Calculated properties

r²SCAN with spin–orbit coupling gives orthorhombic V3Cr13 (space group Amm2, #38) a spin magnetization μ₀M of 0.06 T.

r²SCAN with spin–orbit coupling predicts that Mn2Rh4GaGe (space group R-3m) has a spin magnetization μ₀M of 0.98 T.

r²SCAN with spin–orbit coupling gives orthorhombic MoNi4Pt3 (space group Immm, #71) a spin magnetization μ₀M of 0.34 T.

r²SCAN with spin–orbit coupling predicts that tetragonal CoNi9Cu2 (space group P4/mmm, #123) has a spin magnetization μ₀M of 0.69 T.

r²SCAN with spin–orbit coupling predicts that Co3RhAs4 (space group Pm) has a spin magnetization μ₀M of 0.15 T.

r²SCAN with spin–orbit coupling gives tetragonal Ti2Mn (space group I4/mcm, #140) a spin magnetization μ₀M of 0.12 T.

r²SCAN with spin–orbit coupling gives V8Cr2Mn (space group C2/m) a spin magnetization μ₀M of 0.16 T.

r²SCAN with spin–orbit coupling gives FePd2Te2 (space group Ibam) a spin magnetization μ₀M of 0.31 T.